formula & space group & case & theory & remark & workfunction [eV] \\
\hline
(10-10) Mg3Y3Rh2Zn surface & #189 & 12.8 Å thick layer & r2SCAN & - & 3.1 \\
NiAs-type RhBi & P63/mmc & (0001) surface, ending in half a plane of Rh over Bi & r2SCAN & - & 3.9 \\
(2 0 -1) Hf2Nb2C3 surface & #12 & Hf termination above C & r2SCAN & - & 3.8 \\
(0 0 1) Hf2CoNi6 surface & #12 & 11.9 Å thick layer & r2SCAN+rVV10 & - & 5.0 \\
Fe2Co2Ni & I4mm & (100) surface, 3.7 Å film & HSE06 & doubtful: the run may have ended in a false, metastable or unconverged electronic or spin state & 3.8 \\
BaRh6B4 & P6/mmm & (11-20) surface & r2SCAN & - & 3.6 \\
(1 0 0) Au2Cu2SnSb surface & #107 & 8.3 Å thick layer & PBEsol & - & 4.6 \\
(1 0 0) HfNb2Si2 surface & #127 & 10.2 Å thick layer & LDA & - & 4.4 \\